Q: What does vdW-DF-C09 give for Ge2Ga2Se5 in P-3m1, trigonal?
A: The unit cell volume is 198.1 Å³ and the number of atoms in the cell is 9.

Q: What does r²SCANh give for Ag7PbP3S12 in P21/c, monoclinic?
A: The cell volume (Z = 4) is 2025 Å³.

Task: estimate the PET-OMat-S (machine-learned potential) result for K2Na4MnCl8 in I4/mmm, tetragonal.
Answer: volume of the unit cell 830.9 Å³ and number of formula units Z 2

Q: What does HSE06 hybrid DFT give for AgAlTeS in Cc, monoclinic?
A: The cell volume V is 411.7 Å³ and the number of atoms in the cell is 16.

Task: estimate the DFT (PBE) result for CoPd3N in P4/mmm, tetragonal.
Answer: conventional cell volume 65.32 Å³ and number of formula units Z 1

Task: estimate the DFT (PBEsol) result for Ta2W4GaB7 in C2 (remark: doubtful: it relaxed to a cell whose proportions differ from the given one's by over 8%).
Answer: unit-cell volume (28 atoms) 293.6 Å³ and volume per atom 10.49 Å³

Task: estimate the r2SCAN meta-GGA result for LaIr2O6 in P-31m, trigonal.
Answer: unit cell volume (Z = 1) 122.7 Å³

Q: What does PET-MAD-S 1.6 (machine-learned potential) give for KTlAu2Te2 in C2/m?
A: The volume of the conventional unit cell (Z = 2) is 370.2 Å³.

Task: estimate the vdW-DF-C09 result for Mn5Si3-type Zr5Si3.
Answer: unit cell volume 304.1 Å³ and number of atoms in the cell 16

Task: estimate the r2SCAN meta-GGA result for LaNiP in P63/mmc.
Answer: unit-cell volume 114.8 Å³, number of atoms in the cell 6 and volume per atom 19.14 Å³

Task: estimate the r2SCAN meta-GGA result for La2YO3 in P-3m1, trigonal.
Answer: cell volume 95.82 Å³ and number of formula units Z 1

Q: What does r2SCAN meta-GGA give for Ba2AuO2I in R-3m, rhombohedral?
A: The volume of the conventional unit cell (hexagonal axes, Z = 3) is 518.9 Å³.

Task: estimate the r²SCANh result for GaNb3O9 in Pmc21, orthorhombic.
Answer: unit cell volume (26 atoms) 311.2 Å³

Task: estimate the r²SCAN+rVV10 result for magnesium cyanamide (MgCN2) in R-3m, rhombohedral.
Answer: cell volume V (hexagonal axes, Z = 3) 129.0 Å³

Q: What does DFT (PBEsol) give for ramsdellite TiO2 in Pnma?
A: The unit cell volume is 135.6 Å³ and the number of formula units Z is 4.

Task: estimate the DFT (PBEsol) result for rhombohedral lanthanum cobaltite.
Answer: volume of the conventional unit cell (hexagonal axes) 324.0 Å³ and number of formula units Z 6